* As4 Cu2 Mg2 Sr3 (P3̄m1, #164): r²SCAN average Sr vibrational frequency ω_av 114 1/cm, average Mg vibrational frequency ω_av 250 1/cm, average Cu vibrational frequency ω_av 125 1/cm, average As vibrational frequency ω_av 147 1/cm
* Ca5P8 (C2/m): r²SCAN average Ca vibrational frequency ω_av 174 1/cm, average P vibrational frequency ω_av 274 1/cm
* Na2Cd(SO4)2·2H2O (P21/c): r²SCAN average Na vibrational frequency ω_av 150 1/cm, average Cd vibrational frequency ω_av 118 1/cm, average H vibrational frequency ω_av 1697 1/cm, average S vibrational frequency ω_av 676 1/cm, average O vibrational frequency ω_av 482 1/cm
* C₆H₆N₄S₂ (P2₁/c, #14): r²SCAN+rVV10 average C vibrational frequency ω_av 860 1/cm, average H vibrational frequency ω_av 1644 1/cm, average N vibrational frequency ω_av 666 1/cm, average S vibrational frequency ω_av 311 1/cm
* Ag1 Bi2 O6 Rh1 (R3, #146): r²SCAN average phonon wavenumber 278 1/cm, first-moment Debye temperature 533 K, max. phononic bandgap width 39 1/cm, ZPVE 51.7 meV per atom, c_V(298 K) 0.287 J/(g K)
* silver sulfate (Ag₂SO₄) (I4̄2m, #121): r²SCAN average Ag vibrational frequency ω_av 82 1/cm, average S vibrational frequency ω_av 648 1/cm, average O vibrational frequency ω_av 478 1/cm
* As4 Be1 Cd1 Sn2 (I4̄, #82): r²SCAN+rVV10 average Be vibrational frequency ω_av 433 1/cm, average Cd vibrational frequency ω_av 108 1/cm, average Sn vibrational frequency ω_av 136 1/cm, average As vibrational frequency ω_av 171 1/cm
* B3 La1 Mg1 O7 (Cmme, #67): r²SCAN average La vibrational frequency ω_av 131 1/cm, average Mg vibrational frequency ω_av 370 1/cm, average B vibrational frequency ω_av 824 1/cm, average O vibrational frequency ω_av 558 1/cm
* Ag1 Cu2 F6 (C2/m, #12): r²SCAN average Ag vibrational frequency ω_av 114 1/cm, average Cu vibrational frequency ω_av 225 1/cm, average F vibrational frequency ω_av 263 1/cm
* O12 W1 Y6 (R3̄, #148): r²SCAN average Y vibrational frequency ω_av 192 1/cm, average W vibrational frequency ω_av 183 1/cm, average O vibrational frequency ω_av 422 1/cm
* indium(III) selenide (In₂Se₃) (C2/m, #12): r²SCAN+rVV10 average In vibrational frequency ω_av 108 1/cm, average Se vibrational frequency ω_av 132 1/cm
* Mg6 O8 V1 Zn1 (P4/mmm, #123): r²SCAN+U average Mg vibrational frequency ω_av 340 1/cm, average Zn vibrational frequency ω_av 182 1/cm, average V vibrational frequency ω_av 291 1/cm, average O vibrational frequency ω_av 435 1/cm
* Sr2AuAs (Fm-3m): r²SCAN+rVV10 average Sr vibrational frequency ω_av 106 1/cm, average Au vibrational frequency ω_av 49 1/cm, average As vibrational frequency ω_av 114 1/cm
* Ba1 F1 Mg1 Sb1 (P4/nmm, #129): r²SCAN+rVV10 average Ba vibrational frequency ω_av 92 1/cm, average Mg vibrational frequency ω_av 225 1/cm, average Sb vibrational frequency ω_av 105 1/cm, average F vibrational frequency ω_av 213 1/cm
* C₄H₁₂O₃P₂ (C2/c, #15): r²SCAN+rVV10 average C vibrational frequency ω_av 701 1/cm, average H vibrational frequency ω_av 1590 1/cm, average P vibrational frequency ω_av 551 1/cm, average O vibrational frequency ω_av 478 1/cm
* α-molybdenum digermanide: r²SCAN average phonon wavenumber 202 1/cm, first-moment Debye temperature 388 K, max. phononic bandgap width 0 1/cm, ZPVE 37.6 meV per atom, c_V(298 K) 0.285 J/(g K)
* Al1 C1 Ti2 (R3m, #160): r²SCAN average Ti vibrational frequency ω_av 288 1/cm, average Al vibrational frequency ω_av 220 1/cm, average C vibrational frequency ω_av 608 1/cm
* Chevrel-phase SrMo₆S₈: r²SCAN average Sr vibrational frequency ω_av 90 1/cm, average Mo vibrational frequency ω_av 208 1/cm, average S vibrational frequency ω_av 262 1/cm
* Br1 H2 Sc1 (R3̄m, #166): r²SCAN+rVV10 average Sc vibrational frequency ω_av 232 1/cm, average H vibrational frequency ω_av 1021 1/cm, average Br vibrational frequency ω_av 136 1/cm
* Ga1 Nb1 O6 Sr2 (C2/m, #12): r²SCAN average Sr vibrational frequency ω_av 128 1/cm, average Ga vibrational frequency ω_av 237 1/cm, average Nb vibrational frequency ω_av 269 1/cm, average O vibrational frequency ω_av 407 1/cm
* TaRuP (Pnma): r²SCAN average Ta vibrational frequency ω_av 126 1/cm, average Ru vibrational frequency ω_av 196 1/cm, average P vibrational frequency ω_av 354 1/cm
* Ti₂PbC MAX phase: r²SCAN average Ti vibrational frequency ω_av 252 1/cm, average Pb vibrational frequency ω_av 94 1/cm, average C vibrational frequency ω_av 547 1/cm
* F1 P1 Sr1 Zn1 (P4/nmm, #129): r²SCAN average Sr vibrational frequency ω_av 130 1/cm, average Zn vibrational frequency ω_av 134 1/cm, average P vibrational frequency ω_av 247 1/cm, average F vibrational frequency ω_av 262 1/cm
* Mo1 S1 Se3 W1 (P3m1, #156): r²SCAN+rVV10 average W vibrational frequency ω_av 167 1/cm, average Mo vibrational frequency ω_av 237 1/cm, average Se vibrational frequency ω_av 197 1/cm, average S vibrational frequency ω_av 324 1/cm